Computed values

| crystal | space group | functional | result |
|---|---|---|---|
| AlAs/Al₀.₀₆₂₅Ga₀.₉₃₇₅As₀.₈₁₂₅Sb₀.₁₈₇₅ interface grown on GaAs₀.₇₅Sb₀.₂₅(001) | - | HSE06 + spin-orbit coupling | CBO (Al₀.₀₆₂₅Ga₀.₉₃₇₅As₀.₈₁₂₅Sb₀.₁₈₇₅ − AlAs) -0.205 eV; VBO (AlAs − Al₀.₀₆₂₅Ga₀.₉₃₇₅As₀.₈₁₂₅Sb₀.₁₈₇₅) -0.695 eV; theoretical bandgap of AlAs 1.832 eV; theoretical bandgap of Al₀.₀₆₂₅Ga₀.₉₃₇₅As₀.₈₁₂₅Sb₀.₁₈₇₅ 0.933 eV |
| C7H6NNaO3S2 | P212121 | r²SCAN+rVV10 | average QTAIM charge of Na 0.90 e; average QTAIM charge of C 0.00 e; average QTAIM charge of O -1.35 e; average QTAIM charge of N -1.47 e; average QTAIM charge of H 0.25 e; average QTAIM charge of S 1.54 e |